Simulation summary

At the r2SCAN meta-GGA level, MgThSe3 (Cmcm) shows a volume of the unit cell of 490.4 Å³ and a number of atoms in the cell of 20. At the r2SCAN+rVV10 level, Pb2EuI6 (R-3m) shows a unit cell volume (hexagonal axes, 27 atoms) of 1155 Å³. According to r2SCAN-L, Mg2PbSe2S (C2/m) has a unit cell volume (Z = 2) of 266.3 Å³. According to r2SCAN+U, Ni2SiO5 (C2/m) has a cell volume (64 atoms) of 678.4 Å³. According to PET-OMat-S (machine-learned potential), Zr3CN2 (Immm) has a volume of the unit cell (Z = 2) of 149.4 Å³. According to GGA-PBE, Cs2ScInI6 (Fm-3m) has a unit-cell volume (40 atoms) of 1950 Å³. At the r2SCAN+rVV10 level, Pt2BiSb (Pmma) shows a unit cell volume (16 atoms) of 346.7 Å³ and a volume per atom of 21.67 Å³. At the PET-OMAD-S (machine-learned potential) level, GaBSb2 (P-4m2) shows a unit cell volume of 90.88 Å³ and a number of formula units Z of 1. According to r2SCAN meta-GGA, Lu2Tl3 (Fdd2) has a unit cell volume (Z = 8) of 1027 Å³. At the r2SCAN meta-GGA level, Rb3IO5 (Cmcm) shows a volume of the conventional unit cell of 699.5 Å³, a number of formula units Z of 4 and a volume per atom of 19.43 Å³. At the r2SCAN+D3(BJ) level, Sc3Ru2Zn (P4/mmm) shows a cell volume V of 100.6 Å³, a number of formula units Z of 1 and a volume per atom of 16.76 Å³. According to GGA-PBEsol, SrPd2Sb (Pmmn) has a conventional cell volume of 184.2 Å³ and a number of formula units Z of 2. According to MACE-MPA-0 (machine-learned potential), CdZnAlGa3O8 (R3m) has a volume of the conventional unit cell (hexagonal axes) of 465.7 Å³, a number of formula units Z of 3 and a volume per atom of 11.09 Å³. At the optB88-vdW level, In2AlBAs4 (Amm2) shows a volume of the conventional unit cell of 378.7 Å³ and a number of formula units Z of 2. According to r2SCAN meta-GGA, La2AuZn4Al3 (P-4m2) has a unit cell volume of 200.9 Å³, a number of atoms in the cell of 10 and a volume per atom of 20.09 Å³. At the PET-OMat-S (machine-learned potential) level, Ti2NbPt3 (Imma) shows a volume of the conventional unit cell of 380.3 Å³, a number of atoms in the cell of 24 and a volume per atom of 15.85 Å³.